Calculated properties

TaSbSe5 (I4mm)
functional: PBEsol
volume of the conventional unit cell: 625.6 Å³
number of formula units Z: 2
volume per atom: 44.68 Å³

FeCo2Pd2 (Cm)
functional: MACE-MPA-0 (machine-learned potential)
remark: doubtful
volume of the conventional unit cell (Z = 2): 132.7 Å³

rock salt PbSe
functional: LDA
volume of the conventional unit cell: 220.4 Å³
number of atoms in the cell: 8

HfSH2 (R3m)
functional: HISS
volume of the conventional unit cell (hexagonal axes, 12 atoms): 130.3 Å³

ScSbLa₂O₆ (R3)
functional: r2SCAN
volume of the conventional unit cell (hexagonal axes): 864.6 Å³
number of atoms in the cell: 60

Au2Ni3AgIn2 (C222)
functional: r2SCAN
volume of the conventional unit cell: 246.6 Å³
number of formula units Z: 2
volume per atom: 15.42 Å³

ordered Mg₀.₂₅Cd₀.₂₅Zn₀.₅Se₀.₇₅S₀.₂₅ (Cm)
functional: PBEsol
volume of the conventional unit cell: 380.1 Å³
number of atoms in the cell: 16

Si2GeO6 (C2)
functional: PET-MAD-S 1.6 (machine-learned potential)
volume of the conventional unit cell (Z = 2): 233.9 Å³

Ba₃V₂AlO₉ (Cm)
functional: PBE+U
volume of the conventional unit cell (Z = 2): 383.7 Å³

Ag₂Se₃ (R3̄m)
functional: rVV10
volume of the conventional unit cell (hexagonal axes, 15 atoms): 328.2 Å³

beta-Ta₂N
functional: r2SCAN+rVV10
volume of the conventional unit cell: 118.8 Å³
number of formula units Z: 3

CaLi (Pm3̄m)
functional: PBE
volume of the conventional unit cell: 62.69 Å³
number of formula units Z: 1